First-principles data

We ran MACE-MPA-0+D3(BJ) (machine-learned potential) on In3Al2NP4 in Cm and found that its unit cell volume is 417.1 Å³, its number of formula units Z is 2 and its volume per atom is 20.86 Å³.